Simulation summary

Calculations on AgV2Br6 (P-31m, trigonal) with r²SCAN+U+rVV10 yield a reflectance at a wavelength of 450 nm of 16 %, a reflectance at a wavelength of 550 nm of 15 %, a reflectance at a wavelength of 633 nm of 13 % and a reflectance at a wavelength of 650 nm of 13 %. With r²SCAN+U, we obtain for Sr2ZrWO6 (P-1, triclinic) a nearest-neighbour bond length d(W–O) of 2.01 Å, a nearest-neighbour bond length d(Zr–O) of 2.08 Å and a nearest-neighbour bond length d(Sr–O) of 2.55 Å. Calculations on In3GaAs3Bi (P4/mmm, tetragonal) with PET-OMAD-S (machine-learned potential) yield a cell volume per atom of 23.8 Å³/atom. Calculations on a Zn substitutional on Au (Zn_Au) in A15 V3Au (Pm-3n, cubic) (1 of 8 replaced) with MACE-MPA-0 (machine-learned potential) yield a substitution energy of 0.08 eV. Calculations on ZnV7O17 (C2/m, monoclinic) with r²SCAN+U yield an elastic shear modulus of 26 GPa and a Young modulus of 67 GPa. Calculations on a (10-11) slab of ordered Sc2ZnIn0.5Ga0.5 (R-3m, rhombohedral) (terminated by a half layer of In over Sc) with r²SCAN yield a surface energy of 1.48 J/m^2. With r²SCAN, we obtain for Rh3IrZn (C2/m) a nearest-neighbour bond length d(Rh–Ir) of 2.66 Å and a nearest-neighbour bond length d(Rh–Zn) of 2.67 Å. Calculations on GdAgSn (P63mc, hexagonal) with r²SCAN yield an E_form of -0.64 eV per atom. With HSE06, we obtain for PdZrSb2 (P4/nmm) a calculated electronic band gap of 0.00 eV. With HSE06 + spin-orbit coupling, we obtain for holes in the valence band of CaMg2As2 (P-3m1, trigonal) a peak τ-scaled power factor σS²/τ at 300 K of 4.8 ×10¹⁰ W/(m K² s), a peak τ-scaled power factor σS²/τ at 600 K of 18 ×10¹⁰ W/(m K² s) and a peak τ-scaled power factor σS²/τ at 900 K of 37 ×10¹⁰ W/(m K² s). Calculations on Ca7NbSi2N9 (P21/m, monoclinic) with r²SCAN yield a total (electronic + ionic) dielectric constant of 21.8. Calculations on Ca3PbS4 (Pm-3m, cubic) with r²SCAN+rVV10 yield a cell volume per atom of 23.9 Å³/atom.